Simulation summary

We ran DFT-r2SCAN on tetragonal Co₄U₃Ge₇ (space group I4/mmm) and found that its largest atomic moment is 2.14 μB, its magnetisation is 0.07 T and its size of the spin polarisation at Fermi level is 0.00 %.
We ran optB86b-vdW on Cs2La2AsS2 (space group R-3m) and found that its largest atomic moment is 0.14 μB, its magnetisation is 0.02 T and its size of the spin polarisation at Fermi level is 19 %.
We ran r2SCAN+U+rVV10 on Ni3Si4O12 (space group P-1) and found that its largest atomic moment is 1.73 μB, its magnetisation is 0.00 T and its lead of parallel spins over the best other order is -12 meV per magnetic atom.
We ran r2SCAN+U on triclinic GaCo₃Ac₄O₁₂ (space group P-1) (remark: the magnetic order is undecided) and found that its largest atomic moment is 2.90 μB and its magnetisation is 0.14 T.
We ran r2SCAN+rVV10 on hexagonal nickel(II) selenide (space group P6₃/mmc) and found that its largest atomic moment is 1.11 μB, its magnetisation is 0.00 T and its lead of parallel spins over the best other order is -161 meV per magnetic atom.
We ran r2SCAN+rVV10 on rhombohedral Mn₃LiI₈ (space group R-3m) and found that its largest atomic moment is 4.42 μB, its magnetisation is 0.42 T, its size of the spin polarisation at Fermi level is 100 % and its lead of parallel spins over the best other order is 9 meV per magnetic atom.
We ran r2SCAN+U on rhombohedral RuSr₃O₆ (space group R-3) (remark: the magnetic order is undecided) and found that its largest atomic moment is 1.16 μB, its magnetisation is 0.00 T and its lead of parallel spins over the best other order is -1 meV per magnetic atom.
We ran DFT-r2SCAN on Nb8Tc2O25 (space group I-4) (remark: the magnetic order is undecided) and found that its largest atomic moment is 0.26 μB, its magnetisation is 0.01 T and its size of the spin polarisation at Fermi level is 70 %.